PET-MAD-S 1.6 (machine-learned potential) predicts that TaNb2N3 (Cm) has a cell volume V (Z = 2) of 130.5 Å³.
r2SCAN+rVV10 predicts that Sr3B3N4SCl (Cmc21) has a cell volume V of 840.0 Å³, a number of formula units Z of 4 and a volume per atom of 17.50 Å³.
PBEsol gives RuNi (P4/nmm) a cell volume V (Z = 2) of 47.81 Å³ and a volume per atom of 11.95 Å³.
GFN1-xTB (tight binding) gives Sn3Si2 (R-3m) a cell volume V (hexagonal axes, 30 atoms) of 859.2 Å³.
r2SCAN predicts that W3Sn2 intermetallic (P4/mmm) has a cell volume V (5 atoms) of 97.75 Å³.
PBEsol predicts that ordered In0.25Al0.75As0.5Sb0.5 (R3m) has a cell volume V (hexagonal axes, 24 atoms) of 654.7 Å³.
PBEsol predicts that BeTa intermetallic (Cmcm) has a cell volume V of 102.6 Å³ and a number of atoms in the cell of 8.
r2SCAN predicts that Mn6BSi2 (P-62m) has a cell volume V (9 atoms) of 108.0 Å³.
r2SCAN gives gamma TiAl a cell volume V (Z = 1) of 32.12 Å³.
r2SCAN gives CaNiPt2Al2 intermetallic (Cmmm) a cell volume V (12 atoms) of 199.1 Å³.
PET-OMAD-S (machine-learned potential) predicts that double perovskite Sr2ZnWO6 (P21/c) has a cell volume V of 247.9 Å³ and a number of formula units Z of 2.
r2SCAN gives AgPtCuAl intermetallic (Pmmm) a cell volume V (Z = 1) of 57.59 Å³.
rVV10 predicts that Nb4Te5S3 (Cm) has a cell volume V of 607.5 Å³ and a number of formula units Z of 2.
HSE06 gives Ba2AgAuO4 (C2/m) a cell volume V (Z = 2) of 286.5 Å³.
r2SCAN+SOC gives calcium lanthanum ruthenium phosphide (CaLaRu4P4) (Cmmm) a cell volume V (20 atoms) of 345.3 Å³.
PET-MAD-S 1.6+D3(BJ) (machine-learned potential) predicts that cesium lithium selenide (CsLiSe) (Cmcm) has a cell volume V (Z = 4) of 455.1 Å³.
PBE predicts that BaSbCl (Cc) has a cell volume V (Z = 4) of 458.9 Å³.
PBEsol gives RuRhAl2 (Fm-3m) a cell volume V of 209.6 Å³ and a number of formula units Z of 4.
r2SCAN+rVV10 predicts that indium titanium selenide (InTi4Se8) (R-3m) has a cell volume V (hexagonal axes, 39 atoms) of 931.7 Å³.
PBE+U gives indium iron oxide (In2Fe4O9) (Pbam) a cell volume V of 465.0 Å³ and a number of atoms in the cell of 30.
PBE gives thallium zinc hafnium sulfide (Tl2ZnHfS4) (C2/m) a cell volume V (16 atoms) of 379.3 Å³.
HSE06 predicts that HfCuSi (P63/mmc) has a cell volume V of 92.22 Å³, a number of atoms in the cell of 6 and a volume per atom of 15.37 Å³.
LDA predicts that Cr4IrRh3 intermetallic (I4/mmm) has a cell volume V (Z = 2) of 195.8 Å³.
PBEsol gives TiMo intermetallic (R-3m) a cell volume V (hexagonal axes, Z = 3) of 94.26 Å³ and a volume per atom of 15.71 Å³.
r2SCAN gives Na2CdPt2O6 (C2/m) a cell volume V (22 atoms) of 279.4 Å³.
r2SCAN gives La4Ni3Au (Pmm2) a cell volume V of 192.2 Å³, a number of formula units Z of 1 and a volume per atom of 24.03 Å³.
GFN1-xTB (tight binding) gives Ga2AlPAs2 (Imm2) a cell volume V of 272.8 Å³, a number of formula units Z of 2 and a volume per atom of 22.74 Å³.
r2SCAN predicts that Zn3PCl3 (Pm) has a cell volume V (Z = 1) of 168.8 Å³.
LDA predicts that PtAg3 (Pm-3m) has a cell volume V (Z = 1) of 62.33 Å³.
r2SCAN predicts that Hf5ZrN6 (C2/m) has a cell volume V of 279.6 Å³, a number of atoms in the cell of 24 and a volume per atom of 11.65 Å³.
SevenNet-0 (machine-learned potential) gives L12 VPd3 a cell volume V of 59.46 Å³ and a number of formula units Z of 1.
r2SCAN predicts that iodide of Millon's base (Hg2NI) has a cell volume V of 457.3 Å³ and a number of atoms in the cell of 16.